- O as an interstitial at the interface of TiN(111) on Si(111), 1.95×10¹⁴ per cm²: DFT-HSE06 (remark: another sort of site lies lower; a lone dopant may differ; an idealized interface; the same calculation in r2SCAN failed its lab check) electron Schottky barrier height 0.52 eV, SBH for holes 0.63 eV
- lutetium oxyiodide (LuOI) [No. 129], conduction electrons: HSE06+SOC thermoelectric power (TEP) at 900 K with doping of 1e+18 per cubic centimetre -753 uV/K, thermoelectric power (TEP) at 900 K with doping of 1e+19 per cubic centimetre -555 uV/K, thermoelectric power (TEP) at 900 K with doping of 1e+20 per cubic centimetre -356 uV/K, thermoelectric power (TEP) at 900 K with doping of 1e+21 per cubic centimetre -157 uV/K
- AgCu2Sc3Se6 [No. 12]: derived from AMSET without the carriers' screening of phonons (r2SCAN's bands fitted to HSE06's, with spin-orbit coupling), and from the phonons' Boltzmann equation (r2SCAN) figure of merit zT at 900 K and optimal electron doping, with κ_l scaled from its 300 K value 1.69
- Ru(0001)/1L PtTe2 contact: r2SCAN+rVV10 unrelaxed work of separation W_sep 1.90 J m⁻², interfacial spacing 2.44 Å, work function Φ of the contact 5.24 eV, ΔE_vac on adding the sheet -0.510 eV
- SrPt6P2 [Pa-3]: DFT-r2SCAN computed band gap 0.00 eV
- LaRu2Si2 [No. 139]: DFT-r2SCAN unscreened Drude plasma frequency ħω_p 4.18 eV, smallest principal value of unscreened ħω_p 3.39 eV, percentage of solar radiation absorbed by an opaque slab 50 %, daylight transmission at 10 nm thickness 28 %, mean ε2 over 800–2500 nm (interband only, no Drude term) 19
- Ti3S3Se2Te [No. 146], +3.6% uniaxial strain along [0001]: rVV10 lowest q = 0 optical phonon frequency ν_opt (minus sign if imaginary) 92.36 cm⁻¹
- thortveitite-type indium germanate [No. 12]: DFT-r2SCAN (remark: has imaginary modes) clamped-ion dielectric permittivity ε(∞) 3.59, refractive index n 1.89, refractive index anisotropy (Δn) 0.062, sub-gap reflectivity R 0.095, high-frequency polarizability α_∞ 15.8 Å³ per formula unit, frequency of the highest polar LO mode 1062 cm⁻¹
- CoNi3Ge2 [No. 99]: EV93 DOS near E_F (about ±0.4 eV) 0.796 states/eV per atom
- C20H15OPS2 [No. 2]: r2SCAN+rVV10 electron occupation of the 2p subshell per carbon atom 2.9, occupied C 2p band center relative to the valence band maximum -5.18 eV, electron occupation of the 1s subshell per hydrogen atom 0.7, occupied H 1s band center relative to the valence band maximum -6.50 eV, electron occupation of the 3p subshell per phosphorus atom 1.8, occupied P 3p band center relative to the valence band maximum -6.34 eV
- KZnP [No. 187]: PET-OMat-S (machine-learned potential) heat of formation -0.46 eV per atom
- C15H18ClIN2O2Pt [No. 2]: r2SCAN+rVV10 V/N 10.3 Å³ per atom
- Hg2InBr [No. 63]: r2SCAN+rVV10 rigidity modulus 5 GPa, Young's modulus E 15 GPa
- NaLiTlPO4 [No. 82]: DFT-HSE06 effective mass of electrons 0.68 m_e
- SnSi7 [No. 156], +3.6% biaxial strain in the (0001) plane: revTPSS DOS near E_F (about ±0.2 eV) 0.070 states/eV per atom
- Ti3TaRu4 [Pmmm]: DFT-r2SCAN rigidity modulus 119 GPa, Young's modulus E 307 GPa, Poisson's ratio σ 0.29, ρ 10.3 g/cm³, bulk modulus of elasticity 241 GPa, universal elastic anisotropy index 0.26
- MnRhTeO6 [No. 163]: r2SCAN+U 298 K rms displacement ⟨u_c²⟩^(1/2) of manganese atoms 0.078 Å, square root of the mean-square displacement (MSD) of Mn along an axis normal to c at 298 K 0.073 Å, 298 K rms displacement ⟨u_c²⟩^(1/2) of rhodium atoms 0.069 Å, square root of the mean-square displacement (MSD) of Rh along an axis normal to c at 298 K 0.056 Å, 298 K rms displacement ⟨u_c²⟩^(1/2) of tellurium atoms 0.067 Å, square root of the mean-square displacement (MSD) of Te along an axis normal to c at 298 K 0.057 Å
- LaPtIn3 [No. 107], +1% biaxial strain in the (001) plane: DFT-r2SCAN lowest q = 0 optical phonon frequency ν_opt (minus sign if imaginary) 29.25 cm⁻¹
- Lu3TaO7 [No. 63]: DFT-r2SCAN E_hull 47 meV/atom, atomisation energy per atom 7.34 eV per atom, ρ 9.86 g/cm³, formation energy with SOC -3.625 eV per atom
- MgCd3O4 [No. 65]: DFT-r2SCAN E_hull 61 meV/atom, atomisation energy per atom 3.66 eV per atom, ρ 7.24 g/cm³
- wurtz-kesterite Li2ZnSnSe4: DFT-r2SCAN occupied Se 4p band center relative to the valence band maximum -1.71 eV
- Mg14CuZn [No. 187]: DFT-r2SCAN spectral width of the indefinite-permittivity range 0.00 eV, mean ε2 over 800–2500 nm (interband only, no Drude term) 77
- NpO2(IO3) [No. 33]: DFT-r2SCAN E_hull 2 meV/atom, atomisation energy per atom 4.64 eV per atom, ρ 6.30 g/cm³, formation energy with SOC -1.813 eV per atom
- HfTi3Se [No. 62]: DFT-r2SCAN magnetic moment 0.00 Bohr magnetons per atom
- Ag(C2H6N2S)(CN) [No. 2]: r2SCAN+rVV10 shifted to the HSE06 gap n_∞ 1.84, clamped-ion dielectric permittivity ε(∞) 3.37, optical constant n at 589 nm 1.88, static electronic birefringence 0.295, 589 nm birefringence 0.323, Abbe number 24
- ZnSnAsP [No. 160]: r2SCAN+SOC (remark: The undoped crystal's own electrons and holes change the coefficient by 10 μV/K or more up to 10¹⁹ per cm³ at 600 K and up to 10¹⁹ at 900 K, and the second set's often at heavier doping and lower temperature too. Those values, of which some even have their sign reversed, hang on the gap, and on giving electrons and holes the same relaxation time. r2SCAN usually makes a gap too narrow. HSE06 gives these bands a gap of 0.57 eV) σ/τ (undoped, 300 K) 0.013 ×10¹⁸ per Ω m s, σ/τ (undoped, 600 K) 0.33 ×10¹⁸ per Ω m s, σ/τ (undoped, 900 K) 1.5 ×10¹⁸ per Ω m s
- CdAs2 [I4122]: DFT-r2SCAN lowest q = 0 optical phonon frequency ν_opt (minus sign if imaginary) 51.45 cm⁻¹, Tr(κ_L)/3 at 300 K 3.476 W/mK, in-plane (⊥ c) lattice thermal conductivity at 300 K 2.686 W/mK, c-axis lattice thermal conductivity at 300 K 5.056 W/mK, mean phonon thermal conductivity κ_ph at 300 K, excluding phonon-isotope scattering 3.500 W/mK
- molybdenum(III) oxide (Mo2O3) [No. 167], (10-17)-oriented surface: DFT-r2SCAN surface formation energy 2.21 J m⁻²
- TiMnNi2Pt2Al2 [No. 115]: r2SCAN+SOC nickel orbital moment m_orb for S ∥ a 0.023 μ_B
- VPd3Pt [Cmcm]: DFT-r2SCAN V/N 14.7 Å³ per atom
- Bi2AsS2 [No. 12], neutral S vacancy defect: r2SCAN+D4 change in net magnetic moment per vacancy 0.00 μ_B
- SrMgO2 [P4/nmm]: rigid-ion Morse (force field) V/N 14.1 Å³ per atom